DFT results

CsCl-type YSb (space group Pm-3m) was studied in r2SCAN+rVV10, where its unscreened plasma energy of free electrons equals 3.79 eV, its lowest plasmon equals 15.35 eV, its sunlight absorbed by an opaque piece equals 50 %, its daylight through a 10 nm film equals 36 % and its mean interband ε2 from 800 to 2500 nm equals 20.

Within r2SCAN, TiTaMo6 (space group P4/mmm) is found to have a unscreened plasma energy of free electrons of 7.18 eV, a lowest plasmon of 11.08 eV, a plasmonic quality −ε1/ε2 at 633 nm of 0.09, a sunlight absorbed by an opaque piece of 33 %, a daylight through a 10 nm film of 16 % and a width of hyperbolic range of 0.00 eV.

WMo3B4 (space group Amm2) was studied in r2SCAN, where its unscreened plasma energy of free electrons equals 6.51 eV, its least unscreened plasma energy over polarisations equals 6.00 eV, its plasmonic quality −ε1/ε2 at 633 nm equals 0.48, its sunlight absorbed by an opaque piece equals 34 %, its daylight through a 10 nm film equals 23 % and its width of hyperbolic range equals 0.00 eV.

MgIr2Al3 (space group Cmmm) was studied in r2SCAN, where its unscreened plasma energy of free electrons equals 6.32 eV, its least unscreened plasma energy over polarisations equals 5.62 eV, its lowest plasmon equals 18.42 eV, its plasmonic quality −ε1/ε2 at 633 nm equals 0.95, its sunlight absorbed by an opaque piece equals 36 % and its daylight through a 10 nm film equals 64 %.

Sr3Al5 (space group P63/mmc) was studied in r2SCAN, where its unscreened plasma energy of free electrons equals 3.22 eV, its least unscreened plasma energy over polarisations equals 3.16 eV, its lowest plasmon equals 11.69 eV, its plasmonic quality −ε1/ε2 at 633 nm equals 0.02, its sunlight absorbed by an opaque piece equals 44 % and its daylight through a 10 nm film equals 24 %.

Within r2SCAN, ZrNi2Pt (space group Cmcm) is found to have a unscreened plasma energy of free electrons of 2.50 eV, a least unscreened plasma energy over polarisations of 2.12 eV, a lowest plasmon of 14.26 eV, a sunlight absorbed by an opaque piece of 40 %, a daylight through a 10 nm film of 13 % and a width of hyperbolic range of 0.00 eV.

In₅Pd₂Sc₄ (space group P2/m, monoclinic) was studied in r2SCAN, where its unscreened plasma energy of free electrons equals 3.81 eV, its least unscreened plasma energy over polarisations equals 2.69 eV, its lowest plasmon equals 12.39 eV, its plasmonic quality −ε1/ε2 at 633 nm equals 0.27, its sunlight absorbed by an opaque piece equals 39 % and its daylight through a 10 nm film equals 29 %.

Within r2SCAN, Pd4AuZn3 (space group P4/mmm) is found to have a unscreened plasma energy of free electrons of 6.20 eV, a least unscreened plasma energy over polarisations of 5.55 eV, a plasmonic quality −ε1/ε2 at 633 nm of 0.36, a sunlight absorbed by an opaque piece of 35 %, a daylight through a 10 nm film of 29 % and a width of hyperbolic range of 0.00 eV.

TiNb2Mn (space group I4/mmm) was studied in r2SCAN, where its unscreened plasma energy of free electrons equals 5.05 eV, its least unscreened plasma energy over polarisations equals 3.79 eV, its lowest plasmon equals 10.44 eV, its plasmonic quality −ε1/ε2 at 633 nm equals 0.02, its sunlight absorbed by an opaque piece equals 36 % and its daylight through a 10 nm film equals 15 %.

Within r2SCAN, ScPtZn4 (space group Pmma) is found to have a unscreened plasma energy of free electrons of 4.76 eV, a least unscreened plasma energy over polarisations of 4.19 eV, a lowest plasmon of 12.42 eV, a plasmonic quality −ε1/ε2 at 633 nm of 0.22, a sunlight absorbed by an opaque piece of 37 % and a daylight through a 10 nm film of 25 %.

Within r2SCAN, MoMnCo4 (space group F-43m) is found to have a unscreened plasma energy of free electrons of 3.14 eV, a lowest plasmon of 9.63 eV, a sunlight absorbed by an opaque piece of 37 %, a daylight through a 10 nm film of 15 % and a mean interband ε2 from 800 to 2500 nm of 60.

Within r2SCAN, AlCoMgLa₂ (space group P4/mmm, tetragonal) is found to have a unscreened plasma energy of free electrons of 3.43 eV, a lowest plasmon of 11.52 eV, a plasmonic quality −ε1/ε2 at 633 nm of 0.42, a sunlight absorbed by an opaque piece of 37 %, a daylight through a 10 nm film of 28 % and a width of hyperbolic range of 0.00 eV.

Within r2SCAN, AlGa₂Pd₅Ca₂ (space group P4/mbm, tetragonal) is found to have a unscreened plasma energy of free electrons of 4.04 eV, a least unscreened plasma energy over polarisations of 3.72 eV, a lowest plasmon of 11.70 eV, a plasmonic quality −ε1/ε2 at 633 nm of 0.80, a sunlight absorbed by an opaque piece of 33 % and a daylight through a 10 nm film of 39 %.

SnCoLa₂Ca (space group P4/mmm, tetragonal) was studied in r2SCAN, where its unscreened plasma energy of free electrons equals 3.22 eV, its least unscreened plasma energy over polarisations equals 1.98 eV, its lowest plasmon equals 11.90 eV, its plasmonic quality −ε1/ε2 at 633 nm equals 0.01, its sunlight absorbed by an opaque piece equals 46 % and its daylight through a 10 nm film equals 32 %.

ZnPdY (space group P6̄2m, hexagonal) was studied in r2SCAN, where its unscreened plasma energy of free electrons equals 3.81 eV, its least unscreened plasma energy over polarisations equals 3.18 eV, its lowest plasmon equals 12.31 eV, its plasmonic quality −ε1/ε2 at 633 nm equals 0.54, its sunlight absorbed by an opaque piece equals 37 % and its daylight through a 10 nm film equals 35 %.

Ir₂V₂Ca (space group I4/mmm, tetragonal) was studied in r2SCAN, where its unscreened plasma energy of free electrons equals 2.62 eV, its lowest plasmon equals 12.80 eV, its sunlight absorbed by an opaque piece equals 48 %, its daylight through a 10 nm film equals 27 %, its width of hyperbolic range equals 0.00 eV and its mean interband ε2 from 800 to 2500 nm equals 38.

Within r2SCAN, Au₆Ge₂Bi (space group C2/m, monoclinic) is found to have a unscreened plasma energy of free electrons of 6.26 eV, a least unscreened plasma energy over polarisations of 5.86 eV, a lowest plasmon of 10.75 eV, a plasmonic quality −ε1/ε2 at 633 nm of 0.99, a sunlight absorbed by an opaque piece of 23 % and a daylight through a 10 nm film of 18 %.

MnFeAl2 (space group Pmmm) was studied in r2SCAN, where its unscreened plasma energy of free electrons equals 3.31 eV, its least unscreened plasma energy over polarisations equals 2.73 eV, its lowest plasmon equals 18.00 eV, its sunlight absorbed by an opaque piece equals 49 %, its daylight through a 10 nm film equals 25 % and its width of hyperbolic range equals 0.00 eV.

Within r2SCAN, LuAlB4 (space group Pbam) is found to have a unscreened plasma energy of free electrons of 4.21 eV, a least unscreened plasma energy over polarisations of 3.22 eV, a lowest plasmon of 19.78 eV, a plasmonic quality −ε1/ε2 at 633 nm of 0.08 and a sunlight absorbed by an opaque piece of 45 %.

Within r2SCAN, BaPd2In2 (space group I4/mmm) is found to have a unscreened plasma energy of free electrons of 4.57 eV, a least unscreened plasma energy over polarisations of 4.05 eV, a lowest plasmon of 9.49 eV, a plasmonic quality −ε1/ε2 at 633 nm of 1.4, a sunlight absorbed by an opaque piece of 36 % and a daylight through a 10 nm film of 54 %.

Within r2SCAN, SrMg4Pt2 (space group P42/mnm) is found to have a unscreened plasma energy of free electrons of 4.82 eV, a least unscreened plasma energy over polarisations of 4.61 eV, a lowest plasmon of 6.90 eV, a plasmonic quality −ε1/ε2 at 633 nm of 0.78, a sunlight absorbed by an opaque piece of 32 % and a daylight through a 10 nm film of 31 %.

CaPt6Ga4 (space group P-6m2) was studied in r2SCAN, where its unscreened plasma energy of free electrons equals 3.79 eV, its least unscreened plasma energy over polarisations equals 3.21 eV, its lowest plasmon equals 14.97 eV, its plasmonic quality −ε1/ε2 at 633 nm equals 0.10, its sunlight absorbed by an opaque piece equals 41 % and its daylight through a 10 nm film equals 24 %.

Al₅IrSr (space group P4/mmm, tetragonal) was studied in r2SCAN, where its unscreened plasma energy of free electrons equals 4.54 eV, its least unscreened plasma energy over polarisations equals 3.51 eV, its lowest plasmon equals 15.08 eV, its plasmonic quality −ε1/ε2 at 633 nm equals 0.16, its sunlight absorbed by an opaque piece equals 42 % and its daylight through a 10 nm film equals 25 %.

Pt₅Ru₃ (space group P4/mmm, tetragonal) was studied in r2SCAN, where its unscreened plasma energy of free electrons equals 6.51 eV, its least unscreened plasma energy over polarisations equals 5.02 eV, its plasmonic quality −ε1/ε2 at 633 nm equals 0.79, its sunlight absorbed by an opaque piece equals 20 %, its daylight through a 10 nm film equals 11 % and its width of hyperbolic range equals 0.00 eV.